DFT results

formula  symmetry  functional  volume of the conventional unit cell [Å³]  number of formula units Z
H4 K4 Ni1 Pt1  #123  PBEsol  194.0  1